Simulation summary

Within r2SCAN+rVV10, Rb2TiAs2 (Ibam, orthorhombic) is found to have a conventional cell volume (Z = 4) of 668.4 Å³.

Within BEEF-vdW, Y6InBiCO (F-43m, cubic) is found to have a cell volume V of 921.5 Å³ and a number of atoms in the cell of 40.

Within PBEsol, Y2Fe4SiGe3 (Amm2) is found to have a unit-cell volume of 304.2 Å³ and a number of atoms in the cell of 20.

Within r2SCAN, SnTe3 (P4/nmm, tetragonal) is found to have a conventional cell volume (8 atoms) of 257.8 Å³.

Te (Pmma) was studied in PET-OMat-S (machine-learned potential), where its volume of the conventional unit cell (4 atoms) equals 136.2 Å³.

Within r2SCAN, MnCr4VS8 (Pm) is found to have a conventional cell volume (Z = 1) of 238.8 Å³.

YScTi4Co2 (Pm, monoclinic) was studied in r2SCAN, where its conventional cell volume equals 142.6 Å³ and its number of formula units Z equals 1.

Within r2SCAN+U, Ba3Ni2O4(PO4)2 (C2/m) is found to have a unit-cell volume of 1057 Å³, a number of atoms in the cell of 76 and a volume per atom of 13.91 Å³.

Mo2Ru3Ni (Cm, monoclinic) was studied in r2SCAN, where its conventional cell volume (Z = 2) equals 165.3 Å³.

TaCoCu4 (F-43m, cubic) was studied in PET-OMat-S (machine-learned potential), where its unit cell volume equals 300.6 Å³ and its number of formula units Z equals 4.

Within WC, α-quartz silicon dioxide (P3221, trigonal) is found to have a cell volume V (Z = 3) of 116.6 Å³.

Tl3InS2 (C2/m, monoclinic) was studied in r2SCAN+rVV10, where its cell volume V (Z = 4) equals 685.9 Å³.

PdSeS (P212121, orthorhombic) was studied in PBEsol, where its unit cell volume equals 238.2 Å³ and its number of atoms in the cell equals 12.

YLuAl2O6 (R-3, rhombohedral) was studied in PBEsol, where its cell volume (hexagonal axes, 30 atoms) equals 370.8 Å³.

Within PBEsol, Li3Ir8Ge5 (Pm-3m, cubic) is found to have a volume of the conventional unit cell of 208.5 Å³ and a number of formula units Z of 1.

BaVCl3 (P21/m) was studied in r2SCAN+U+rVV10, where its unit-cell volume (10 atoms) equals 251.7 Å³ and its volume per atom equals 25.17 Å³.

Within r2SCAN+U+rVV10, CuTcO4 (R-3, rhombohedral) is found to have a unit cell volume (hexagonal axes) of 582.5 Å³ and a number of formula units Z of 6.

Within PBEsol, TaNbC2 (P-6, hexagonal) is found to have a unit-cell volume of 143.2 Å³, a number of atoms in the cell of 12 and a volume per atom of 11.93 Å³.

Within PBE, TiNbCSi (R3m, rhombohedral) is found to have a unit cell volume (hexagonal axes) of 165.2 Å³ and a number of atoms in the cell of 12.

Mn2AlCoC4 (C2, monoclinic) was studied in HSE06 (remark: doubtful), where its cell volume V (Z = 2) equals 180.7 Å³ and its volume per atom equals 11.29 Å³.

Hg3(SCN)Cl2 (I4/mmm, tetragonal) was studied in r2SCAN, where its unit cell volume (32 atoms) equals 785.0 Å³.

TaPt6Ge (P4/mmm, tetragonal) was studied in optB88-vdW, where its conventional cell volume (Z = 1) equals 127.9 Å³ and its volume per atom equals 15.99 Å³.

Within PET-OMat-S (machine-learned potential), Ti2Ni2GeSi (Pmn21, orthorhombic) is found to have a volume of the unit cell of 163.1 Å³ and a number of formula units Z of 2.

SnSiGe2 (Pmn21, orthorhombic) was studied in PET-OMat-S (machine-learned potential), where its unit cell volume equals 207.1 Å³ and its number of formula units Z equals 2.

Within r2SCAN, YGe (Cmcm) is found to have a unit-cell volume of 392.6 Å³ and a number of atoms in the cell of 16.

Within PET-OMat-S (machine-learned potential), VMn3Ge2C2 (P3m1, trigonal) is found to have a unit cell volume of 90.87 Å³ and a number of formula units Z of 1.

Within r2SCAN, HfMnSi (P-62m, hexagonal) is found to have a cell volume V (Z = 3) of 141.4 Å³ and a volume per atom of 15.71 Å³.

Within r2SCAN+rVV10, Ba2Pd2Bi3 (Cmcm, orthorhombic) is found to have a volume of the unit cell (Z = 4) of 824.3 Å³.

CsNbTe3 (Pnna, orthorhombic) was studied in r2SCAN+rVV10, where its unit cell volume equals 710.8 Å³ and its number of atoms in the cell equals 20.

Within MACE-MPA-0 (machine-learned potential), Sc2VAsO8 (I-4, tetragonal) is found to have a unit cell volume (24 atoms) of 259.3 Å³ and a volume per atom of 10.80 Å³.

RbKPbF6 (P-31c, trigonal) was studied in r2SCAN, where its unit cell volume equals 379.3 Å³ and its number of formula units Z equals 2.

RbAgCl2 (P-3m1, trigonal) was studied in r2SCAN, where its cell volume V (Z = 1) equals 109.5 Å³ and its volume per atom equals 27.38 Å³.